Computed values

Calculations on Zn2CdBeTe4 [R3m] with DFT-r2SCAN yield a unit cell volume (hexagonal axes) of 688.0 Å³ and a number of formula units Z of 3.
With rMS-RPBEl, we obtain for La2CaTe3 [P-3m1] a unit cell volume of 203.8 Å³, a number of formula units Z of 1 and a volume per atom of 33.97 Å³.